DFT results

Formula; Space group; System; Method; Remark; Result
ScCuAs2; P4/nmm, tetragonal; -; PBEsol; -; magnetization M 0.00 μB/atom
K2Li2HfTe4; C2/m, monoclinic; -; r²SCAN; -; magnetization M 0.00 μB/atom
Rb3CrO4; P2_1/m, monoclinic; -; PBE; -; magnetization M 0.12 μB/atom
HfNbC2; P4/nmm; 2 + 2 superlattice; PBEsol; -; formation energy from the elements -0.82 eV per atom
pyroxene CaMnGe2O6; -; -; r²SCAN; -; "ρ_calc 4.51 g cm⁻³; decomposition energy ΔEd (compound minus competing phases) -7 meV/atom; cohesive energy 5.24 eV per atom"
Na3BiSe4; I-43m, cubic; -; r²SCAN; -; "Hill-averaged Poisson ratio 0.429; aggregate compressional wave velocity VP 2.371 km s⁻¹; transverse wave speed cT in a polycrystalline solid 0.836 km s⁻¹; elastic-constant Debye temperature TD 94.56 K"
Zn2Cd2STe3 on GaSb at +0% strain, cation first; -; -; HSE06 with PBE spin-orbit shift and PBE potential alignment; positive if it keeps its carrier in the second material; "valence-band offset ΔEv 1.09 eV; ΔEc -0.240 eV"
Mn2Ni4AlSi; P4/mmm, tetragonal; -; r²SCAN; -; formation energy from the elements -0.48 eV per atom
GeC; R-3m, rhombohedral; (0001) biaxial strain, ε = -2.4%; PBEsol; -; atomic volume 11.7 Å^3/atom
Ba3TiTc2O9; Amm2, orthorhombic; -; r²SCAN; -; "maximum magnetic moment on an individual atom 1.49 μ_B; net magnetization 0.00 T; ferromagnetic stabilization energy relative to the lowest competing magnetic order -399 meV per magnetic atom"
TmPt2B; P6222; -; r2SCAN, at 300 K with vibrations; -; r2SCAN volume at 300 K including vibrational effects 15.99 Å^3/atom
CsInBr3; Fm-3m; -; r²SCAN; -; magnetization M 0.00 μB/atom